{"compound": "Sn2P2S6", "space_group": "Pc", "method": "LAK", "remark": "it relaxed far from the starting structure", "unit cell volume (20 atoms) [Å³]": 519.0}
{"compound": "Na2ScInI4Br2", "space_group": "P-1", "method": "DFT (LDA)", "unit cell volume [Å³]": 339.8, "number of atoms in the cell": 10}
{"compound": "S5 Se1 Sn1 Ti2", "space_group": "P3m1", "method": "rVV10", "unit cell volume (9 atoms) [Å³]": 193.9}
{"compound": "AuAg", "space_group": "Pmmn", "method": "DFT (LDA)", "unit cell volume [Å³]": 66.19, "number of atoms in the cell": 4}